First-principles data

Calculations on CoNbO4 (I41md) with r2SCAN+U yield a density of 5.82 g/cm³.
With r2SCAN, we obtain for olivine-type magnesium thioaluminate a density of 2.55 g/cm³, an energy above competing phases of -31 meV/atom and a cohesive energy of 4.36 eV/atom.
Calculations on NiRhF4 (C2/m) with r2SCAN+U yield a density of 5.34 g/cm³ and an energy above competing phases of 146 meV/atom.
Calculations on NaZrSe2 (R-3m) with r2SCAN+rVV10 yield a density of 5.09 g/cm³, an energy above competing phases of 15 meV/atom, a cohesive energy of 4.67 eV/atom and a states at Fermi level of 0.41 per eV per atom.
Calculations on NFO (P4122) with r2SCAN yield a density of 5.44 g/cm³, an energy above competing phases of -45 meV/atom and a cohesive energy of 5.21 eV/atom. Measurements on NiFe2O4 (spinel, Fd-3m) find a density of 5.37 g/cm³ (X-ray density).
With r2SCAN+U, we obtain for MnSO3F2 (Cc) a density of 2.88 g/cm³ and an energy above competing phases of 9 meV/atom.
Calculations on SrSbIF5 (P21/c) with r2SCAN+rVV10 yield a density of 4.59 g/cm³ and a cohesive energy of 4.17 eV/atom.
Calculations on alpha-silver aluminum oxide with r2SCAN+rVV10 yield a density of 6.35 g/cm³, an energy above competing phases of -60 meV/atom and a cohesive energy of 5.38 eV/atom.
With PBEsol, we obtain for Ca4Ag4Cd (I4/mmm) a density of 4.93 g/cm³ and a states at Fermi level of 0.51 per eV per atom.
Calculations on NaWPN4 (I-4) with PBE yield a density of 4.39 g/cm³, an energy above competing phases of 75 meV/atom and a cohesive energy of 5.30 eV/atom.
Calculations on Ca2AsH (R-3m) with r2SCAN yield a density of 2.82 g/cm³, an energy above competing phases of 188 meV/atom and a cohesive energy of 3.30 eV/atom.
Calculations on Li2Zn5 (P6/mmm) with r2SCAN+rVV10 yield a density of 5.36 g/cm³, an energy above competing phases of 97 meV/atom, a cohesive energy of 1.74 eV/atom and a states at Fermi level of 0.24 per eV per atom.